Simulation summary

When Nd2S3 (Pnma) is measured, the density is 5.46 g/cm³ (orthorhombic, 298 K). Calculations on Nd2S3 in Pnma with r²SCAN (remark: 4f levels left out) yield a ΔE_hull of 0.0 meV atom⁻¹ and a density ρ of 5.35 g/cm^3.